Simulation summary

Sn3SiO8 [Immm] | r²SCAN (remark: doubtful: it includes the strain energy of another functional's geometry) | enthalpy of mixing ΔH_mix from the P42/mnm end members SnO₂ and SiO₂: 92.63 meV/atom